First-principles data

orthorhombic Cu₂TiSe₃ [C222, orthorhombic] by r2SCAN+rVV10 → cell volume V 517.0 Å³, number of formula units Z 4
Zr3Fe4Si4 [Immm] by r²SCAN → cell volume V (22 atoms) 324.1 Å³
HfIrCu [Cmcm] by HSEsol+SOC → cell volume V (12 atoms) 189.0 Å³, volume per atom 15.75 Å³
rhombohedral Pb₂SiC [R3m, rhombohedral] by GGA-PBEsol → cell volume V (hexagonal axes, 24 atoms) 507.1 Å³
orthorhombic CdAl₂ [Immm, orthorhombic] by RPBE (remark: doubtful: it relaxed to a cell whose proportions differ from the given one's by over 8%) → cell volume V (Z = 2) 118.2 Å³, volume per atom 19.70 Å³
monoclinic K₂InBr₅ [C2, monoclinic] by CAM-B3LYP+SOC → cell volume V 670.8 Å³, number of formula units Z 2, volume per atom 41.92 Å³
TiSi2O6 [P6/mcc] by HSE → cell volume V 860.8 Å³, number of formula units Z 6
galena (PbS) [Fm-3m] by GGA-PBE → cell volume V (Z = 4) 216.8 Å³, volume per atom 27.10 Å³
rhombohedral La₂Ru₃Co [R-3m, rhombohedral] by BEEF-vdW → cell volume V (hexagonal axes, Z = 3) 337.3 Å³
hexagonal strontium iodide (SrI₂) [P-62m, hexagonal] by MACE-MPA-0 (machine-learned potential) → cell volume V (Z = 3) 351.4 Å³
Ba2Ag4InSn3 [P-4m2] by MS-B86bl → cell volume V (10 atoms) 266.6 Å³
orthorhombic Al₂InGaTe₄ [I222, orthorhombic] by GGA-PBEsol → cell volume V 438.4 Å³, number of formula units Z 2